formula  space group  functional  result
wurtzite CdTe  P63mc, #186  PET-OMat-S+D3(BJ) (machine-learned potential)  unit cell volume 138.9 Å³; number of formula units Z 2
rock-salt ZnO  Fm-3m  r2SCAN+rVV10  unit cell volume (Z = 4) 77.68 Å³; volume per atom 9.710 Å³